TaWGe (P3m1) by LAK -> unit cell volume 53.44 Å³, number of formula units Z 1
ordered W0.5Mo0.5O3 (P4/n) by SevenNet-l3i5 (machine-learned potential) -> unit cell volume 230.6 Å³, number of atoms in the cell 16
YNiAl2 (Cmcm) by DFT (r2SCAN) -> cell volume V 283.7 Å³, number of formula units Z 4
Bi2YS4I (C2/m) by PET-MAD-S 1.6 (machine-learned potential) (remark: doubtful: it relaxed to a cell whose proportions differ from the given one's by over 8%) -> volume of the unit cell (16 atoms) 443.5 Å³